Simulation summary

## AlxGa1−xAs (x = 0.125)/GaAs1−xPx (x = 0.625) heterostructure, (001) orientation, at the in-plane lattice constant of GaAs
HSE06 + SOC results
electron barrier from Al0.125Ga0.875As into GaAs0.375P0.625: 0.150 eV
hole barrier from Al0.125Ga0.875As into GaAs0.375P0.625: 0.0921 eV
calculated energy gap of Al0.125Ga0.875As: 1.44 eV
calculated energy gap of GaAs0.375P0.625: 1.68 eV

## InAs/InP heterostructure, (001) orientation, at the in-plane lattice constant of InP
HSE06 + SOC results
electron barrier from InAs into InP: 0.485 eV
hole barrier from InAs into InP: 0.581 eV
calculated energy gap of InAs: 0.319 eV
calculated energy gap of InP: 1.38 eV
experiment: the interface of InP with InAs: conduction band offset 0.5 eV (InP's edge is the higher)

## InAs0.125P0.875/In0.6875Al0.3125As0.25P0.75 on InP(001)
HSE06 + SOC results
electron barrier from InAs0.125P0.875 into In0.6875Al0.3125As0.25P0.75: 0.359 eV
hole barrier from InAs0.125P0.875 into In0.6875Al0.3125As0.25P0.75: 0.0507 eV
calculated energy gap of InAs0.125P0.875: 1.23 eV
calculated energy gap of In0.6875Al0.3125As0.25P0.75: 1.64 eV

## AlAs1−xPx (x = 0.625)/GaAs1−xPx (x = 0.625) heterostructure, (001) orientation, at the in-plane lattice constant of GaP
HSE06 + SOC results
electron barrier from AlAs0.375P0.625 into GaAs0.375P0.625: 0.574 eV
hole barrier from AlAs0.375P0.625 into GaAs0.375P0.625: -0.589 eV
calculated energy gap of AlAs0.375P0.625: 1.90 eV
calculated energy gap of GaAs0.375P0.625: 1.89 eV

## GaAs1−xSbx (x = 0.625)/InxAl1−xAs (x = 0.25) heterostructure, (001) orientation, at the in-plane lattice constant of In0.585Ga0.415As
HSE06 + SOC results
electron barrier from GaAs0.375Sb0.625 into In0.25Al0.75As: 0.276 eV
hole barrier from GaAs0.375Sb0.625 into In0.25Al0.75As: 0.809 eV
calculated energy gap of GaAs0.375Sb0.625: 0.634 eV
calculated energy gap of In0.25Al0.75As: 1.72 eV

## In0.5Ga0.5As0.6875Sb0.3125/InxAl1−xAs (x = 0.8125) heterostructure, (001) orientation, at the in-plane lattice constant of InP
HSE06 + SOC results
electron barrier from In0.5Ga0.5As0.6875Sb0.3125 into In0.8125Al0.1875As: -0.061 eV
hole barrier from In0.5Ga0.5As0.6875Sb0.3125 into In0.8125Al0.1875As: 0.450 eV
calculated energy gap of In0.5Ga0.5As0.6875Sb0.3125: 0.362 eV
calculated energy gap of In0.8125Al0.1875As: 0.751 eV

## In0.1875Ga0.8125Sb/AlSb on GaSb(001)
HSE06 + SOC results
electron barrier from In0.1875Ga0.8125Sb into AlSb: 0.520 eV
hole barrier from In0.1875Ga0.8125Sb into AlSb: 0.511 eV
calculated energy gap of In0.1875Ga0.8125Sb: 0.425 eV
calculated energy gap of AlSb: 1.46 eV

## AlAs1−xPx (x = 0.25)/InxAl1−xP (x = 0.375) heterostructure, (001) orientation, at the in-plane lattice constant of AlAs0.75P0.25
HSE06 + SOC results
electron barrier from AlAs0.75P0.25 into In0.375Al0.625P: 0.027 eV
hole barrier from AlAs0.75P0.25 into In0.375Al0.625P: 0.165 eV
calculated energy gap of AlAs0.75P0.25: 1.999 eV
calculated energy gap of In0.375Al0.625P: 2.191 eV